Compound; Symmetry; Functional; Volume [Å³ per atom]
Sr3SnO4; R3m; r2SCAN meta-GGA; 17.2
Nb₃NiAl₃Si₂ (niobium nickel aluminum silicide); P6̄2m; r2SCAN meta-GGA; 14.6